DFT results

r2SCAN+rVV10 with HSE06 band edges predicts that an orthorhombic SrZrO3(001)/cubic Y3Al5O12(110) heterostructure has a hole barrier from SrZrO3 into Y3Al5O12 of 0.48 eV and an electron barrier from Y3Al5O12 into SrZrO3 of -0.46 eV.
r2SCAN+rVV10 with HSE06 band edges predicts that a rhombohedral RbHoO2(10-14)/rhombohedral BaTiF6(10-10) heterostructure (remark: 4f levels left out) has a hole barrier from RbHoO2 into BaTiF6 of 5.22 eV and an electron barrier from BaTiF6 into RbHoO2 of 3.65 eV.
r2SCAN+rVV10 with HSE06 band edges gives a cubic CdSe(111)A/orthorhombic Ag2BaSnSe4(100) heterostructure, fit 2 a hole barrier from CdSe into Ag2BaSnSe4 of -1.19 eV and an electron barrier from Ag2BaSnSe4 into CdSe of -0.677 eV.
r2SCAN+rVV10 with HSE06 band edges gives a cubic CaF2(111)/orthorhombic BaCu2S2(101) heterostructure a hole barrier from CaF2 into BaCu2S2 of -5.48 eV and an electron barrier from BaCu2S2 into CaF2 of 1.98 eV.
r2SCAN+rVV10 with HSE06 band edges gives a tetragonal BaHfN2(001)/tetragonal Ba2ZnN2(001) heterostructure a hole barrier from BaHfN2 into Ba2ZnN2 of -0.431 eV and an electron barrier from Ba2ZnN2 into BaHfN2 of 0.528 eV.
r2SCAN+rVV10 with dielectric-dependent hybrid r2SCAN band edges predicts that a cubic ZnSe(100)/tetragonal InGaP2(001) [zincblende (100)] heterostructure, fit 4 (remark: not checked against measurements) has a hole barrier from ZnSe into InGaP2 of -0.32 eV and an electron barrier from InGaP2 into ZnSe of 0.53 eV.
r2SCAN+rVV10 with HSE06 band edges gives an orthorhombic InI(001)/monoclinic ZrMo2O8(001) heterostructure a hole barrier from InI into ZrMo2O8 of 3.95 eV and an electron barrier from ZrMo2O8 into InI of 1.04 eV.
r2SCAN+rVV10 with HSE06 band edges predicts that Fm-3m BaS(100) on F-43m YNiBi(100) has a hole barrier from BaS into YNiBi of -3.12 eV and an electron barrier from YNiBi into BaS of -0.27 eV.
r2SCAN+rVV10 with HSE06 band edges predicts that a rhombohedral RbDyO2(0001)/hexagonal BN(0001) heterostructure (remark: 4f levels left out) has a hole barrier from RbDyO2 into BN of 4.51 eV and an electron barrier from BN into RbDyO2 of 4.03 eV.
r2SCAN+rVV10 with HSE06 band edges gives a hexagonal MgTe(10-10)/orthorhombic LaOS(110) heterostructure a hole barrier from MgTe into LaOS of -0.30 eV and an electron barrier from LaOS into MgTe of 0.30 eV.
r2SCAN+rVV10 with HSE06 band edges predicts that a hexagonal BeO(11-20)/GaSe(0001) [P-6m2] heterostructure has a hole barrier from BeO into GaSe of -3.06 eV and an electron barrier from GaSe into BeO of 4.75 eV.
r2SCAN+rVV10 with HSE06 band edges gives P63/mmc BN(0001) on R-3m RbLaSe2(10-14), fit 2 a hole barrier from BN into RbLaSe2 of -2.03 eV and an electron barrier from RbLaSe2 into BN of 0.617 eV.
r2SCAN+rVV10 with HSE06 band edges predicts that a cubic GaSb(110)/tetragonal Nd2O2Te(103) heterostructure (remark: 4f levels left out) has a hole barrier from GaSb into Nd2O2Te of 1.19 eV and an electron barrier from Nd2O2Te into GaSb of -0.367 eV.
r2SCAN+rVV10 with HSE06 band edges predicts that I4mm Pb2ZrTiO6(110) [perovskite (100)] on Fm-3m GeTe(100) has a hole barrier from Pb2ZrTiO6 into GeTe of -1.12 eV.
r2SCAN+rVV10 with HSE06 band edges gives F-43m ZnTe(110) on P-4m2 AlInAs2(100) [zincblende (110)], fit 3 (remark: this method missed its lab check) a hole barrier from ZnTe into AlInAs2 of -0.07 eV and an electron barrier from AlInAs2 into ZnTe of 0.57 eV.
r2SCAN+rVV10 with HSE06 band edges predicts that Fd-3m C(110) on P2/c ScNbO4(110), fit 3 has a hole barrier from C into ScNbO4 of 2.23 eV and an electron barrier from ScNbO4 into C of 2.39 eV.